{"formula": "NiAl(110) deposited on GdNbO4(010), coincidence cell 2", "xc": "r2SCAN+rVV10", "shortest interfacial contact distance [Å]": 1.89, "interface dipole (ID) [eV]": 1.16}
{"formula": "Ca1 Cd2 O3", "sg": "P-3m1", "xc": "r2SCAN", "mean atoms-in-molecules (AIM) charge on Ca [e]": 1.54, "mean atoms-in-molecules (AIM) charge on Cd [e]": 1.23, "mean atoms-in-molecules (AIM) charge on O [e]": -1.33}